First-principles data

According to r2SCAN+rVV10, the Zr₅Ge₃(101̄0)/CoB(210) interface has a work of separation of 4.15 J/m², a shortest distance across of 2.30 Å and a contact potential of -1.88 eV.

At the r2SCAN level, Ca₂Ir₃Rh [R3̄m, #166] shows a field gradient Vzz (Ca) of -0.20 ×10²¹ V/m², a field gradient's asymmetry (Ca) of 0.00, a quadrupole coupling size (Ca) of 0.195 MHz, a highest NQR line (Ca) of 0.042 MHz, a field gradient Vzz (Rh) of -5.37 ×10²¹ V/m² and a field gradient's asymmetry (Rh) of 0.00.